Cd6S5Se (space group P3m1) was studied in PET-MAD-S 1.6 (machine-learned potential), where its unit cell volume (Z = 1) equals 310.7 Å³.
Within DFT (r2SCAN), MgAs4 (space group P2_1/c) is found to have a unit cell volume of 234.5 Å³ and a number of atoms in the cell of 10.
Within r2SCAN+D3(BJ), V6PtMg (space group Pm-3) is found to have a unit cell volume (8 atoms) of 109.8 Å³.
Within PET-MAD-S 1.6 (machine-learned potential), GaBiN2 (space group R-3m) is found to have a unit cell volume (hexagonal axes, Z = 3) of 153.4 Å³.
Ti2SrBaO6 (space group Amm2) was studied in DFT (PBE), where its unit cell volume (20 atoms) equals 260.6 Å³.
MgCu3O4 (space group P3m1) was studied in DFT (PBEsol), where its unit cell volume equals 90.57 Å³ and its number of atoms in the cell equals 8.
Within DFT (LDA), K2ICl (space group P4/mmm) is found to have a unit cell volume of 138.4 Å³ and a number of formula units Z of 1.
NiNaO2 (space group I-42d) was studied in r2SCAN+U, where its unit cell volume equals 202.9 Å³ and its number of formula units Z equals 4.
B1 LiH was studied in r2SCAN+D4, where its unit cell volume equals 63.36 Å³, its number of formula units Z equals 4 and its volume per atom equals 7.920 Å³.
HfLi2Cl6 (space group P-31m) was studied in r2SCAN+rVV10, where its unit cell volume equals 199.9 Å³ and its number of formula units Z equals 1.
Within rVV10, Pd2AuMg (space group P4/mmm) is found to have a unit cell volume of 66.65 Å³ and a number of atoms in the cell of 4.
ordered Cd0.6Hg0.4S (space group R3m) was studied in DFT (PBEsol), where its unit cell volume (hexagonal axes, 30 atoms) equals 748.8 Å³ and its volume per atom equals 24.96 Å³.
V2AsSe2 (space group C2/m) was studied in r2SCAN+rVV10, where its unit cell volume equals 376.0 Å³ and its number of formula units Z equals 4.
SrI2 (space group Fm-3m) was studied in DFT (PBE), where its unit cell volume (12 atoms) equals 524.5 Å³ and its volume per atom equals 43.71 Å³.
LaCu4In (space group F-43m) was studied in DFT (LDA), where its unit cell volume equals 380.9 Å³ and its number of formula units Z equals 4.
Within DFT (r2SCAN), RuCrV4 (space group Cmmm) is found to have a unit cell volume of 154.2 Å³, a number of atoms in the cell of 12 and a volume per atom of 12.85 Å³.
Within DFT (PBEsol), CrB-type NbB is found to have a unit cell volume of 89.77 Å³, a number of atoms in the cell of 8 and a volume per atom of 11.22 Å³.
Within r2SCAN+rVV10, Ga2BiO3F3 (space group P31m) is found to have a unit cell volume of 115.0 Å³ and a number of atoms in the cell of 9.
Gd4MgMnCr2O12 (space group P-1) was studied in DFT (PBEsol), where its unit cell volume (Z = 1) equals 217.4 Å³.
Within PET-MAD-S 1.6 (machine-learned potential), Cs2Pb2Br3I3 (space group Pmm2) is found to have a unit cell volume (10 atoms) of 465.4 Å³.
Within DFT (r2SCAN), OsLa2Se (space group R-3m) is found to have a unit cell volume (hexagonal axes, 12 atoms) of 334.8 Å³.
Within vdW-DF-C09, ZnLa (space group Pm-3m) is found to have a unit cell volume of 49.76 Å³, a number of formula units Z of 1 and a volume per atom of 24.88 Å³.
Nb2FeLaO7Cl (space group P4/mmm) was studied in DFT (PBEsol), where its unit cell volume equals 175.3 Å³ and its number of atoms in the cell equals 12.
Within BEEF-vdW, SnRhTe2 (space group R-3m) is found to have a unit cell volume (hexagonal axes, 12 atoms) of 315.5 Å³ and a volume per atom of 26.29 Å³.
Within DFT (PBE), ordered Hf0.5Zr0.5N (space group P4/mmm) is found to have a unit cell volume (4 atoms) of 47.66 Å³.
Within PET-MAD-S 1.6 (machine-learned potential), Ni4YLa3O10 (space group Pm) is found to have a unit cell volume (18 atoms) of 228.8 Å³.
Within vdW-DF, cubic SrTiO3 (space group Pm-3m) is found to have a unit cell volume of 62.88 Å³, a number of atoms in the cell of 5 and a volume per atom of 12.58 Å³.
Within DFT (PBEsol), ordered Cd0.75Hg0.25Se (space group Pc) is found to have a unit cell volume of 455.3 Å³, a number of atoms in the cell of 16 and a volume per atom of 28.46 Å³.
ZnLaSi (space group P6_3/mmc) was studied in PET-OMat-S (machine-learned potential), where its unit cell volume (Z = 2) equals 135.6 Å³.
Zn16Si16Sb31As (space group C2) was studied in HSEsol, where its unit cell volume (128 atoms) equals 3405 Å³.
Sn2Zn2SbP3 (space group C2) was studied in r2SCAN+rVV10, where its unit cell volume (16 atoms) equals 388.8 Å³.
Within DFT (LDA), Mn2CO (space group R-3m) is found to have a unit cell volume (hexagonal axes, 12 atoms) of 101.2 Å³.